Calculations on La2Pd3ZnSn4 (P-4m2) with r²SCAN yield a d_NN(Pd–Sn) of 2.62 Å, a d_NN(Zn–Sn) of 2.70 Å and a d_NN(La–Sn) of 3.44 Å. Calculations on ScAlCO (P63mc) (wavelength: 2090) with at 2090 nm, r2SCAN carried to HSE06's gap by Miller's rule yield a maximum phase-matched effective nonlinear coefficient at 2090 nm of 5.24 pm/V, a phase-matched figure of merit d_eff²/n³ at 2090 nm of 1.55 pm²/V², a Kurtz–Perry effective NLO coefficient d_KP at a fundamental wavelength of 2090 nm of 12.27 pm/V and a largest nonlinear optical coefficient d at 2090 nm with all waves polarised in the same direction of 21.37 pm/V. With r2SCAN+rVV10, we obtain for In2TeO6 (P321) a bulk modulus K of 170 GPa. With r²SCAN, we obtain for Nb5Ru4B (P-1) a magnetic moment of 0.00 μ_B/atom. Calculations on Sc2ZrCu9 (R-3m) with r²SCAN yield an imaginary part of the dielectric constant due to interband transitions at 3 eV of 10 and an imaginary part of the dielectric constant due to interband transitions at 5 eV of 6.8. Calculations on Ca4TeSF4 (C2/m) (on the lattice of Ca4SeSF4) with PBEsol yield a theoretical lowest direct band-gap energy E_dir of 2.225 eV. Calculations on Cs2NaEuF6 (Fm-3m) with r²SCAN yield a d_NN(Eu–F) of 2.23 Å, a d_NN(Na–F) of 2.32 Å and a d_NN(Cs–F) of 3.22 Å. Calculations on HfIrCuSn (F-43m) with r²SCAN yield a per-atom electron population of the occupied Sn(5s) states of 1.3, a centre of gravity of the occupied Sn 5s states with respect to the top of the valence band of -8.99 eV, a per-atom electron population of the occupied Sn(5p) states of 3.1 and a centre of gravity of the occupied Sn 5p states with respect to the top of the valence band of -4.28 eV. Calculations on rhombohedral KNbO3 (+2% (11-20) biaxial strain, out-of-plane dimension fixed) with HSE12s yield a theoretical energy gap of 4.08 eV. Calculations on Nb2CTeSe (P3m1) with r2SCAN+rVV10 yield a N(E_F) with SOC of 0.17 per eV per atom. Calculations on Ti4CuZn3 (P4/mmm) with r²SCAN yield a size of the Cu NMR quadrupolar coupling C_Q of 18.0 MHz and a highest pure quadrupole resonance frequency of copper of 9.02 MHz. With r2SCAN+SOC, we obtain for Y3Pd2Zn (P4/mmm) a heat of formation of -0.74 eV/atom. Calculations on Pr3Co3Ga (Cmcm) with r2SCAN+DMFT at 600 K with a fixed double counting, paramagnetic (remark: 4f levels left out; 4f moments left out) yield an E_g (DMFT, paramagnetic) of 0.0 eV, a m*/m_band (DMFT) of 1.50, a DMFT electronic specific heat coefficient per formula unit of 37.3 mJ/(mol K²), an instantaneous local moment (DFT+DMFT) of 1.476 Bohr magnetons and a long-lived local magnetic moment (DMFT) of 0.44 Bohr magnetons. With r²SCAN, we obtain for Ta5Mo4(1 1 0) (I4/mmm) (13.6 Å slab) a near-Fermi-level density of states (DOS, window half-width ≈ 0.2 eV) of 0.762 states/eV per atom. With r²SCAN, we obtain for IrB2 (Pmmn) a N(E_F) with SOC of 0.26 per eV per atom and an E_coh (SOC) of 6.37 eV/atom. With r²SCAN, we obtain for Ta2V3B2 (C2/m) a B–B nearest-neighbor distance of 1.86 Å, a d_NN(V–B) of 2.24 Å and a d_NN(Ta–B) of 2.41 Å. With r2SCAN+rVV10, we obtain for Ag3CuIn4Te8 (P-4) a density of states effective mass for electrons of 0.063 m_e, a conduction-band effective DOS at 300 K of 3.9e+17 cm⁻³, an energy separation to the next conduction band of 0.95 eV, an effective hole mass of 0.55 m_e, a m_h* (DOS) of 0.98 m_e and an effective density of states for holes at T = 300 K of 2.4e+19 cm⁻³. With r²SCAN, we obtain for Sr2Al7Si (P-4m2) (remark: metallic, and in good metals electrons carry most of the heat) an electronic thermal conductivity at 300 K from the Wiedemann–Franz law (PBEsol) of 23 W/mK, a B/G of 1.80, a speed of longitudinal sound waves of 5.86 km/s, a S-wave velocity V_S of 3.31 km/s, an average speed of sound of 3.68 km/s, a Debye temperature T_D of 391 K and a κ_L,min of 0.88 W/mK. Calculations on KSbF6 (R-3) with PBEsol yield a lowest zone-center optical phonon frequency (negative if imaginary) of 55.76 cm-1, an average electronic part of the relative permittivity of 2.054, a n_∞ (orientational average) of 1.433 and a birefringence Δn (n_e − n_o) of 0.013. Calculations on Cs4HTeI (I4mm) with r²SCAN yield a r2SCAN band gap before spin-orbit correction of 2.58 eV. Calculations on CaMgF4 (Cmc21) with r²SCAN yield a ΔE(VB1–VB2) of 0.00 eV. Calculations on vanadium at the germanium position in GeSiS3 (P21/c) with r2SCAN+rVV10 with HSE06 band edges (remark: further charges may be stable) yield an unpaired-electron count n_unp at a net charge of +1 of 2, an unpaired-electron count n_unp at a net charge of 0 of 3 and an unpaired-electron count n_unp at a net charge of -2 of 3. With r²SCAN, we obtain for La3Pt8Sn (R3m) a per-atom electron population of the occupied La(5d) states of 2.2, a barycentre of the filled part of the La 5d band referenced to the Fermi energy of -3.42 eV, a per-atom electron population of the occupied La(4f) states of 0.2, a barycentre of the filled part of the La 4f band referenced to the Fermi energy of -2.47 eV, a per-atom electron population of the occupied Pt(5d) states of 8.9 and a barycentre of the filled part of the Pt 5d band referenced to the Fermi energy of -3.43 eV. Calculations on Mn3Cr(PO4)4 (Pm) with r2SCAN+U yield a theoretical logarithmic volume derivative of the minimum direct bandgap of 0.58 eV, a d ln μ/d ln V of the magnetic moment μ of 0.13 and a bulk modulus of 63.6 GPa.